DFT results

| compound | symmetry | theory | remark | result |
|---|---|---|---|---|
| α-Ga4GeO8 | - | r2SCAN | - | conventional cell volume 284.2 Å³; number of atoms in the cell 26 |
| HfSi3O8 | Immm | PBEsol | - | conventional cell volume 216.9 Å³; number of atoms in the cell 24; volume per atom 9.039 Å³ |
| Al2NP | Pmc2_1 | r2SCAN | - | conventional cell volume (8 atoms) 117.7 Å³ |
| ordered CrSe1.5S0.5 | Cm | rVV10 | doubtful | conventional cell volume (24 atoms) 460.6 Å³ |
| BaPb3SbSe2Br | Immm | r2SCAN | - | conventional cell volume 543.0 Å³; number of atoms in the cell 16 |
| Sc2Pt5In4 | P4/mmm | r2SCAN | - | conventional cell volume 207.9 Å³; number of formula units Z 1; volume per atom 18.90 Å³ |
| rock-salt magnesium monoxide | - | r2SCAN | - | conventional cell volume (8 atoms) 73.72 Å³ |
| KCs5S6 | Amm2 | PBEsol | - | conventional cell volume (Z = 2) 883.7 Å³ |
| Al2Co4NbTa | P4/mmm | PBEsol | - | conventional cell volume (8 atoms) 102.1 Å³; volume per atom 12.76 Å³ |
| Fe6Co2Pt3Ni | Amm2 | EAM (force field) | - | conventional cell volume (Z = 2) 286.7 Å³; volume per atom 11.95 Å³ |
| WZrN2 | R-3m | PET-OMat-S (machine-learned potential) | - | conventional cell volume (hexagonal axes, 12 atoms) 133.0 Å³; volume per atom 11.08 Å³ |
| Zn3STe2 | I-4m2 | PBEsol | - | conventional cell volume 298.0 Å³; number of atoms in the cell 12; volume per atom 24.83 Å³ |
| Ta2V3Cu | R-3m | r²SCAN+rVV10 | - | conventional cell volume (hexagonal axes) 259.7 Å³; number of atoms in the cell 18 |
| Os2MgO6 | C2/m | r2SCAN | - | conventional cell volume 195.3 Å³; number of formula units Z 2 |
| GaSc2N | P6_3/mmc | PBEsol | - | conventional cell volume (8 atoms) 123.2 Å³; volume per atom 15.40 Å³ |
| ordered Ta0.5Nb0.5N | P-3m1 | PBEsol | - | conventional cell volume 84.74 Å³; number of atoms in the cell 8 |